| Compound | Space group | Method | Result |
|---|---|---|---|
| KS | P-62m | r²SCAN | cell volume 366.2 Å³; number of atoms in the cell 12; volume per atom 30.52 Å³ |
| Si7C4Ge3 | Imm2, orthorhombic | GGA-PBEsol | unit cell volume 385.8 Å³; number of formula units Z 2 |
| NaLaTe2 | R3m, rhombohedral | PET-MAD-S 1.6 (machine-learned potential) | cell volume (hexagonal axes, Z = 3) 429.0 Å³; volume per atom 35.75 Å³ |
| scandium digermanide | C2/m, monoclinic | GGA-PBEsol | unit cell volume (12 atoms) 233.0 Å³ |